Computed values

r2SCAN gives Al2O9Sr3Ta in #164 a K_0 of 180 GPa.
r²SCAN+rVV10 with HSE06 band edges gives InSb(110) (F-43m) on top of Pb2O3(100) (P21/c) a valence band discontinuity ΔE_v (positive if higher in InSb) of 1.85 eV and a conduction band discontinuity ΔE_c (positive if higher in InSb) of -0.04 eV.
PBEsol gives the (11-20) surface of CaZnAsH in R-3m (6.1 Å film) a surface energy per unit area of 0.76 J/m².
r²SCAN+U and HSE06 gives CaNiO12P4 in #15 a static dielectric constant κ of 5.4.
r²SCAN+rVV10 with HSE06 band edges predicts that Ga2O3(0001) (R-3c) on top of ZnGeO3(0001) (R-3) has a valence band discontinuity ΔE_v (positive if higher in Ga2O3) of 0.409 eV and a conduction band discontinuity ΔE_c (positive if higher in Ga2O3) of 0.580 eV.
r²SCAN with HSE06 band edges gives chlorine incorporated on the oxygen sublattice in O8SnTe3 in #206 (48e site at (0.07, 0.14, 0.6), most favorable growth conditions for the defect) a defect formation energy at mid-gap of 1.33 eV.
GFN1-xTB (tight binding) predicts that AlInP2 in #156 (+3% (0001) biaxial strain) has a ΔE vs. the undeformed cell of 17.22 meV atom⁻¹ and an average in-plane normal stress (+ tensile, − compressive) of 3.710 GPa.
r2SCAN gives Sr4Ca8Mg in C2/m a second-order elastic constant C11 of 34.6 GPa, a second-order elastic constant C12 of 5.2 GPa, a second-order elastic constant C13 of 8.6 GPa, a second-order elastic constant C22 of 33.2 GPa, a second-order elastic constant C23 of 11.8 GPa and a second-order elastic constant C33 of 26.4 GPa.
r2SCAN predicts that InLa2O7Sb in #74 has an absolute value of eQV_zz/h at the antimony nucleus of 159 MHz and a highest Sb NQR frequency of 47.1 MHz.
r2SCAN predicts that MgMnCo2C in P4/mmm has a main component V_zz of the EFG tensor at C of -0.64 ×10²¹ V/m² and a carbon electric field gradient (EFG) asymmetry parameter of 0.41.
r²SCAN+U gives ZnIn2CrO6 in P1 (at 600 K) a κ_ph ∥ a of 2.7 W/(m K), a κ_lat (b axis) of 2.7 W/(m K) and a c-axis lattice thermal conductivity of 2.6 W/(m K).
r2SCAN predicts that GaIn15Mg4 in #123 (remark: metallic, and in good metals electrons carry most of the heat) has a Pugh ratio (K/G) of 4.63, a longitudinal sound velocity v_L of 3.00 km/s, a transverse acoustic velocity of 1.23 km/s, an average speed of sound of 1.39 km/s, a Debye temperature θ_D of 143 K and a glass limit of κ_lat of 0.36 W/(m K).